Computed values

According to r²SCAN, Ag₂Al₃ (space group R-3m, rhombohedral) has a conventional cell volume (hexagonal axes, Z = 3) of 245.5 Å³ and a volume per atom of 16.36 Å³.
At the PBE level, LiYbSn (space group F-43m, cubic) shows a cell volume (Z = 4) of 300.0 Å³ and a volume per atom of 25.00 Å³.
At the BEEF-vdW level, ZnSiO₃ (space group P-1, triclinic) shows a cell volume V (10 atoms) of 130.0 Å³.
According to MACE-MPA-0 (machine-learned potential), Nb7NiSi8 (space group Pm) has a cell volume V of 239.5 Å³ and a number of atoms in the cell of 16.